We ran PBEsol on monoclinic vanadium diphosphide (VP₂) (C2/m) and found that its unit-cell volume (12 atoms) is 159.0 Å³.
When cubic ThMg intermetallic (Pm3̄m) is calculated with r²SCAN, the unit-cell volume (2 atoms) is 57.04 Å³.
When CsLi3Ta4O12 (Im-3) is calculated with r²SCAN, the unit-cell volume is 463.5 Å³ and the number of formula units Z is 2.
We ran PBE on CeIn3 (Pm-3m) and found that its unit-cell volume is 105.0 Å³ and its number of formula units Z is 1.